Calculated properties

When CuCr4GeS8 (F-43m, #216) is calculated with DFT (r2SCAN), the centroid of the Cu-projected phonon DOS is 125 1/cm, the centroid of the Cr-projected phonon DOS is 235 1/cm, the centroid of the Ge-projected phonon DOS is 171 1/cm and the centroid of the S-projected phonon DOS is 266 1/cm.

We ran DFT (r2SCAN) on alpha-CaAlF5 (C2/c) and found that its centroid of the Ca-projected phonon DOS is 239 1/cm, its centroid of the Al-projected phonon DOS is 460 1/cm and its centroid of the F-projected phonon DOS is 314 1/cm.

When BiTaO4 (Pnna) is calculated with DFT (r2SCAN), the centroid of the Bi-projected phonon DOS is 109 1/cm, the centroid of the Ta-projected phonon DOS is 178 1/cm and the centroid of the O-projected phonon DOS is 423 1/cm.

When Y3ScO6 (Ia-3, #206) is calculated with DFT (r2SCAN), the centroid of the Y-projected phonon DOS is 205 1/cm, the centroid of the Sc-projected phonon DOS is 259 1/cm and the centroid of the O-projected phonon DOS is 407 1/cm.

When Ba3Sc2O5S (P4/mmm) is calculated with DFT (r2SCAN), the centroid of the Ba-projected phonon DOS is 100 1/cm, the centroid of the Sc-projected phonon DOS is 301 1/cm, the centroid of the O-projected phonon DOS is 358 1/cm and the centroid of the S-projected phonon DOS is 151 1/cm.

We ran r2SCAN+U on Bi2NiZrO6 (P21/c) and found that its centroid of the Bi-projected phonon DOS is 95 1/cm, its centroid of the Ni-projected phonon DOS is 202 1/cm, its centroid of the Zr-projected phonon DOS is 217 1/cm and its centroid of the O-projected phonon DOS is 361 1/cm.

When Ca5Si3 (I4/mcm, #140) is calculated with DFT (r2SCAN), the mean vibrational frequency is 178 1/cm, the Debye temperature from the mean phonon frequency is 341 K, the width of the largest phonon bandgap is 119 1/cm, the zero-point energy is 33.1 meV per atom and the cv at 298 K is 0.655 J g⁻¹ K⁻¹.

When Cu2CdSnTe2Se2 (Fmm2) is calculated with r2SCAN+rVV10, the mean vibrational frequency is 124 1/cm, the Debye temperature from the mean phonon frequency is 237 K, the zero-point energy is 23.0 meV per atom and the cv at 298 K is 0.250 J g⁻¹ K⁻¹.

When Ba6SrZr(BO3)6 (R-3) is calculated with DFT (r2SCAN), the centroid of the Ba-projected phonon DOS is 101 1/cm, the centroid of the Sr-projected phonon DOS is 140 1/cm, the centroid of the Zr-projected phonon DOS is 232 1/cm, the centroid of the B-projected phonon DOS is 882 1/cm and the centroid of the O-projected phonon DOS is 446 1/cm.

When AgCdGaTe3 (Cm) is calculated with r2SCAN+rVV10, the centroid of the Ag-projected phonon DOS is 81 1/cm, the centroid of the Cd-projected phonon DOS is 95 1/cm, the centroid of the Ga-projected phonon DOS is 155 1/cm and the centroid of the Te-projected phonon DOS is 110 1/cm.

When Li2Si2O5 (Pbcn) is calculated with DFT (r2SCAN), the centroid of the Li-projected phonon DOS is 411 1/cm, the centroid of the Si-projected phonon DOS is 598 1/cm and the centroid of the O-projected phonon DOS is 520 1/cm.

We ran DFT (r2SCAN) on Cr4GeS8 (F-43m, #216) and found that its mean vibrational frequency is 251 1/cm, its Debye temperature from the mean phonon frequency is 482 K, its width of the largest phonon bandgap is 7 1/cm, its zero-point energy is 46.7 meV per atom and its cv at 298 K is 0.528 J g⁻¹ K⁻¹.

We ran DFT (r2SCAN) on B-Ta2O5 (C2/c) and found that its centroid of the Ta-projected phonon DOS is 180 1/cm and its centroid of the O-projected phonon DOS is 463 1/cm.

We ran DFT (r2SCAN) on Y6Pt13Ga4 (Im-3m, #229) and found that its centroid of the Y-projected phonon DOS is 135 1/cm, its centroid of the Pt-projected phonon DOS is 106 1/cm and its centroid of the Ga-projected phonon DOS is 170 1/cm.

When CaNiAl9 (P63/mmc, #194) is calculated with DFT (r2SCAN), the centroid of the Ca-projected phonon DOS is 115 1/cm, the centroid of the Ni-projected phonon DOS is 203 1/cm and the centroid of the Al-projected phonon DOS is 242 1/cm.

We ran r2SCAN+U on MnInGaO4 (Imma, #74) and found that its centroid of the Mn-projected phonon DOS is 198 1/cm, its centroid of the In-projected phonon DOS is 178 1/cm, its centroid of the Ga-projected phonon DOS is 236 1/cm and its centroid of the O-projected phonon DOS is 430 1/cm.

We ran DFT (r2SCAN) on Ti2S (Pnnm, #58) and found that its centroid of the Ti-projected phonon DOS is 240 1/cm and its centroid of the S-projected phonon DOS is 311 1/cm.

When Sr2NiSbO6 (I4/m) is calculated with r2SCAN+U, the mean vibrational frequency is 312 1/cm, the Debye temperature from the mean phonon frequency is 599 K, the width of the largest phonon bandgap is 81 1/cm, the zero-point energy is 58.1 meV per atom and the cv at 298 K is 0.447 J g⁻¹ K⁻¹.

We ran DFT (r2SCAN) on Sr3Al3Ge2SbO14 (P321, #150) and found that its centroid of the Sr-projected phonon DOS is 134 1/cm, its centroid of the Al-projected phonon DOS is 459 1/cm, its centroid of the Ge-projected phonon DOS is 304 1/cm, its centroid of the Sb-projected phonon DOS is 245 1/cm and its centroid of the O-projected phonon DOS is 469 1/cm.

We ran DFT (r2SCAN) on silver aluminum sulfide (Pna21, #33) and found that its centroid of the Ag-projected phonon DOS is 69 1/cm, its centroid of the Al-projected phonon DOS is 326 1/cm and its centroid of the S-projected phonon DOS is 262 1/cm.

When FeSnF6 (P-1, #2) is calculated with r2SCAN+U, the centroid of the Fe-projected phonon DOS is 215 1/cm, the centroid of the Sn-projected phonon DOS is 219 1/cm and the centroid of the F-projected phonon DOS is 295 1/cm.

When MgZn2BeO4 (I-42m, #121) is calculated with DFT (r2SCAN), the centroid of the Mg-projected phonon DOS is 353 1/cm, the centroid of the Zn-projected phonon DOS is 193 1/cm, the centroid of the Be-projected phonon DOS is 618 1/cm and the centroid of the O-projected phonon DOS is 476 1/cm.

When La2CoHfO6 (P21/c, #14) is calculated with r2SCAN+U, the centroid of the La-projected phonon DOS is 130 1/cm, the centroid of the Co-projected phonon DOS is 202 1/cm, the centroid of the Hf-projected phonon DOS is 166 1/cm and the centroid of the O-projected phonon DOS is 383 1/cm.

We ran r2SCAN+U on Co2Pd2O7 (Fd-3m, #227) and found that its mean vibrational frequency is 375 1/cm, its Debye temperature from the mean phonon frequency is 720 K, its width of the largest phonon bandgap is 105 1/cm, its zero-point energy is 69.8 meV per atom and its cv at 298 K is 0.465 J g⁻¹ K⁻¹.

When LaBS3 (P21/m) is calculated with DFT (r2SCAN), the centroid of the La-projected phonon DOS is 91 1/cm, the centroid of the B-projected phonon DOS is 643 1/cm and the centroid of the S-projected phonon DOS is 239 1/cm.

When CuCo4AlSe8 (F-43m, #216) is calculated with DFT (r2SCAN), the centroid of the Cu-projected phonon DOS is 130 1/cm, the centroid of the Co-projected phonon DOS is 244 1/cm, the centroid of the Al-projected phonon DOS is 307 1/cm and the centroid of the Se-projected phonon DOS is 180 1/cm.

We ran r2SCAN+U on NaCr3O8 (C2/m, #12) and found that its centroid of the Na-projected phonon DOS is 164 1/cm, its centroid of the Cr-projected phonon DOS is 398 1/cm and its centroid of the O-projected phonon DOS is 452 1/cm.

When rock-salt scandium monoselenide (Fm-3m, #225) is calculated with DFT (r2SCAN), the centroid of the Sc-projected phonon DOS is 151 1/cm and the centroid of the Se-projected phonon DOS is 156 1/cm.

When MgZn3S4 (Pm, #6) is calculated with DFT (r2SCAN), the centroid of the Mg-projected phonon DOS is 272 1/cm, the centroid of the Zn-projected phonon DOS is 147 1/cm and the centroid of the S-projected phonon DOS is 265 1/cm.

When InGaWO6 (P-31c) is calculated with DFT (r2SCAN), the centroid of the In-projected phonon DOS is 159 1/cm, the centroid of the Ga-projected phonon DOS is 225 1/cm, the centroid of the W-projected phonon DOS is 182 1/cm and the centroid of the O-projected phonon DOS is 468 1/cm.

We ran DFT (r2SCAN) on SrAl2H2 (P-3m1) and found that its mean vibrational frequency is 493 1/cm, its Debye temperature from the mean phonon frequency is 945 K, its width of the largest phonon bandgap is 595 1/cm, its zero-point energy is 91.6 meV per atom and its cv at 298 K is 0.584 J g⁻¹ K⁻¹.

When Cs2Al2As2O7 (Imm2, #44) is calculated with DFT (r2SCAN), the centroid of the Cs-projected phonon DOS is 57 1/cm, the centroid of the Al-projected phonon DOS is 479 1/cm, the centroid of the As-projected phonon DOS is 237 1/cm and the centroid of the O-projected phonon DOS is 448 1/cm.